When ScAlO3 (R-3, No. 148) is calculated with r2SCAN meta-GGA, the one-dimensional r.m.s. amplitude of vibration of scandium atoms at 298 K is 0.062 Å, the one-dimensional r.m.s. amplitude of vibration of aluminum atoms at 298 K is 0.059 Å and the one-dimensional r.m.s. amplitude of vibration of oxygen atoms at 298 K is 0.067 Å.
We ran r2SCAN meta-GGA on Cr2RuSe4 (P-1, No. 2) and found that its C44 is 15.0 GPa, its C55 is 16.3 GPa, its C66 is 20.1 GPa, its C14 is 4.9 GPa, its C15 is -2.7 GPa and its C16 is -1.7 GPa.
We ran r²SCAN with HSE06 band edges on antimony on the calcium site in weberite Ca2Sb2O7 (site at 0 0 0, multiplicity 4, Wyckoff letter a) (remark: further charges may be stable) and found that its (3+/+) transition level above the valence band is 1.69 eV and its (3+/+) transition level below the conduction band is 2.10 eV.
We ran MACE-MPA-0 (machine-learned potential) on Sr3Al3Si2SbO14 (P321, No. 150) (+0.75% (0001) biaxial strain) and found that its mean atomic volume is 13.3 Å³ per atom.